{"formula": "VMn2Al", "sg": "Fm-3m", "xc": "PBEsol+DMFT", "electronic heat capacity coefficient γ [mJ/(mol K²)]": 38.100}
{"formula": "Sc₂Cr₂CSi₂", "sg": "C2/m", "xc": "PBEsol+DMFT", "electronic heat capacity coefficient γ [mJ/(mol K²)]": 8.162}
{"formula": "LaRuGa₃", "sg": "I4mm", "xc": "PBEsol+DMFT", "electronic heat capacity coefficient γ [mJ/(mol K²)]": 7.680}
{"formula": "MoSbBi", "sg": "C2/m", "xc": "PBEsol+DMFT", "electronic heat capacity coefficient γ [mJ/(mol K²)]": 4.038}
{"formula": "VW", "sg": "Pm3̄m", "xc": "PBEsol+DMFT", "electronic heat capacity coefficient γ [mJ/(mol K²)]": 4.636}
{"formula": "Rh₄PdPt₃O₈", "sg": "R3̄m", "xc": "PBEsol+DMFT", "remark": "doubtful: differences from other cells or methods may come from unequal k-meshes, smearings or other settings", "electronic heat capacity coefficient γ [mJ/(mol K²)]": 7.10}
{"formula": "Co₂Au₃In₂Bi", "sg": "Pmm2", "case": "at 8 GPa", "xc": "PBEsol+DMFT", "electronic heat capacity coefficient γ [mJ/(mol K²)]": 41.904}
{"formula": "Mg2LiNi", "sg": "P4/mmm", "xc": "PBEsol+DMFT", "electronic heat capacity coefficient γ [mJ/(mol K²)]": 6.512}
{"formula": "CuSiSO2", "sg": "Pmc21", "case": "at 4 GPa", "xc": "PBEsol+DMFT", "electronic heat capacity coefficient γ [mJ/(mol K²)]": 3.320}
{"formula": "CaZr₂Ni₂", "sg": "I4/mmm", "xc": "PBEsol+DMFT", "electronic heat capacity coefficient γ [mJ/(mol K²)]": 6.110}
{"formula": "Ti₂InB₂", "sg": "Cmmm", "xc": "PBEsol+DMFT", "electronic heat capacity coefficient γ [mJ/(mol K²)]": 5.905}
{"formula": "Pd2Cu2InSn", "sg": "I4mm", "case": "(100) surface, 3.8 Å film", "xc": "PBEsol+DMFT", "electronic heat capacity coefficient γ [mJ/(mol K²)]": 8.064}
{"formula": "Zr₃Ti₂Cu", "sg": "P4/mmm", "xc": "PBEsol+DMFT", "electronic heat capacity coefficient γ [mJ/(mol K²)]": 20.370}
{"formula": "AgNiP", "sg": "I4/mmm", "xc": "PBEsol+DMFT", "electronic heat capacity coefficient γ [mJ/(mol K²)]": 5.427}
{"formula": "iron diboride (FeB2)", "sg": "P6/mmm", "case": "on the lattice of MoB2", "xc": "PBEsol+DMFT", "electronic heat capacity coefficient γ [mJ/(mol K²)]": 28.368}
{"formula": "MoFe₄Au", "sg": "F4̄3m", "case": "-1% biaxial strain in the (001) plane", "xc": "PBEsol+DMFT", "electronic heat capacity coefficient γ [mJ/(mol K²)]": 80.16}
{"formula": "Ti₆O", "sg": "P3̄1c", "xc": "PBEsol+DMFT", "electronic heat capacity coefficient γ [mJ/(mol K²)]": 11.977}
{"formula": "Lu₂WMo", "sg": "P4mm", "xc": "PBEsol+DMFT", "electronic heat capacity coefficient γ [mJ/(mol K²)]": 8.012}
{"formula": "Sc2PdAu", "sg": "Fm-3m", "xc": "PBEsol+DMFT", "electronic heat capacity coefficient γ [mJ/(mol K²)]": 7.220}
{"formula": "Co3Ga2SnGe", "sg": "C2/c", "xc": "PBEsol+DMFT", "electronic heat capacity coefficient γ [mJ/(mol K²)]": 20.902}
{"formula": "CaRh2Al2", "sg": "P4/nmm", "xc": "PBEsol+DMFT", "electronic heat capacity coefficient γ [mJ/(mol K²)]": 4.140}
{"formula": "W₂Ni₄Al₃Ge₃", "sg": "I4/mmm", "xc": "PBEsol+DMFT", "electronic heat capacity coefficient γ [mJ/(mol K²)]": 14.32}
{"formula": "TiCu₃", "sg": "Pm3̄m", "xc": "PBEsol+DMFT", "electronic heat capacity coefficient γ [mJ/(mol K²)]": 24.348}
{"formula": "iron monoboride (FeB)", "sg": "P6̄m2", "case": "+1.5% uniaxial strain along [1-100], other dimensions held", "xc": "PBEsol+DMFT", "electronic heat capacity coefficient γ [mJ/(mol K²)]": 2.786, "measured": "unstrained FeB (Pnma): Sommerfeld coefficient 10.33 mJ/(mol K²)"}
{"formula": "Ru₇Co", "sg": "Fm3̄m", "xc": "PBEsol+DMFT", "electronic heat capacity coefficient γ [mJ/(mol K²)]": 24.880}
{"formula": "Co4Al3Ni", "sg": "Immm", "xc": "PBEsol+DMFT", "electronic heat capacity coefficient γ [mJ/(mol K²)]": 87.60}
{"formula": "Y₂MnFe₃Al₄C₂", "sg": "Fmmm", "xc": "PBEsol+DMFT", "electronic heat capacity coefficient γ [mJ/(mol K²)]": 25.82}
{"formula": "Co₃Ni₃GeSi₅", "sg": "Pmm2", "xc": "PBEsol+DMFT", "electronic heat capacity coefficient γ [mJ/(mol K²)]": 31.07}
{"formula": "NiCuIn₄", "sg": "P4/mmm", "xc": "PBEsol+DMFT", "electronic heat capacity coefficient γ [mJ/(mol K²)]": 5.298}
{"formula": "ScTiPt", "sg": "P6̄2m", "xc": "PBEsol+DMFT", "electronic heat capacity coefficient γ [mJ/(mol K²)]": 4.956}
{"formula": "InNiSb", "sg": "F4̄3m", "xc": "PBEsol+DMFT", "electronic heat capacity coefficient γ [mJ/(mol K²)]": 3.012}
{"formula": "Ti₂GaGe₃", "sg": "Amm2", "case": "+1.6% biaxial strain in the (001) plane", "xc": "PBEsol+DMFT", "electronic heat capacity coefficient γ [mJ/(mol K²)]": 5.262}